Cr₄AlPbC₂ (P-6m2) was studied in PBEsol, where its unit-cell volume equals 96.43 Å³, its number of atoms in the cell equals 8 and its volume per atom equals 12.05 Å³. cadmium telluride (CdTe) was studied in Stillinger-Weber (force field), where its unit-cell volume (8 atoms) equals 275.4 Å³. zinc-blende mercury telluride was studied in PET-OMat-S (machine-learned potential), where its unit-cell volume (8 atoms) equals 296.6 Å³ and its volume per atom equals 37.08 Å³. Pb₄TeSe₃ (Pm-3m) was studied in r²SCAN, where its unit-cell volume equals 247.7 Å³, its number of formula units Z equals 1 and its volume per atom equals 30.97 Å³. magnesium dimolybdate (MgMo₂O₇) (P2/c) was studied in r²SCAN+U, where its unit-cell volume equals 913.2 Å³ and its number of atoms in the cell equals 60. Fe6Zn2C (P4/mmm) was studied in r²SCAN, where its unit-cell volume (Z = 1) equals 103.1 Å³. Within PBEsol, gamma-TiFeH₂ (Cmmm) (remark: doubtful) is found to have a unit-cell volume of 115.3 Å³, a number of atoms in the cell of 16 and a volume per atom of 7.205 Å³. Zr2Ni2InBi (I-42d) was studied in r²SCAN, where its unit-cell volume (24 atoms) equals 471.1 Å³. Within PBEsol, ordered CdS₀.₄Se₀.₆ (I-4m2) is found to have a unit-cell volume (20 atoms) of 534.2 Å³. Within WC, SnGa (P6₃mc) is found to have a unit-cell volume of 110.8 Å³ and a number of formula units Z of 2. Pb2Mg2As2O8ClF (C2) was studied in PBEsol, where its unit-cell volume equals 462.7 Å³ and its number of atoms in the cell equals 32. Within PET-OMat-S (machine-learned potential), Li₂Zn₂PAs (R3m) is found to have a unit-cell volume (hexagonal axes) of 302.6 Å³ and a number of formula units Z of 3. Within r²SCAN, Zr₈O₃N₂ (R-3m) is found to have a unit-cell volume (hexagonal axes) of 575.6 Å³ and a number of formula units Z of 3. Within WC, HfCuRhIn (F-43m) is found to have a unit-cell volume (Z = 4) of 262.1 Å³. MnGa₃Nb₁₁MoO₃₆ (P1) was studied in r²SCAN, where its unit-cell volume (Z = 1) equals 614.6 Å³. Within r²SCAN, CoPd5 (P4/mmm) is found to have a unit-cell volume of 86.16 Å³ and a number of atoms in the cell of 6. rubidium calcium bromide (RbCaBr₃) (Pm-3m) was studied in HSE06, where its unit-cell volume equals 186.0 Å³ and its number of atoms in the cell equals 5. Within PBE, ordered Sc₀.₅Al₀.₅N (I4₁/amd) is found to have a unit-cell volume of 161.9 Å³ and a number of atoms in the cell of 16. Within PET-MAD-S 1.6 (machine-learned potential), In₄As₃P (Cm) is found to have a unit-cell volume of 443.5 Å³ and a number of formula units Z of 2. Within r²SCAN, strontium pyrotantalate (Sr₂Ta₂O₇) (Imma) is found to have a unit-cell volume of 606.8 Å³ and a number of formula units Z of 4. Ba₆EuS₇ (R-3) was studied in PBE, where its unit-cell volume (hexagonal axes) equals 1347 Å³ and its number of atoms in the cell equals 42. BaMg₁₅Zn₁₆Te₃₂ (F222) was studied in HSEsol, where its unit-cell volume equals 7931 Å³ and its number of formula units Z equals 4. Co₂Al₂Si (P-3m1) was studied in r²SCAN+rVV10, where its unit-cell volume (Z = 1) equals 63.01 Å³. AuPS₂ (Pm) was studied in BEEF-vdW, where its unit-cell volume (Z = 1) equals 100.8 Å³.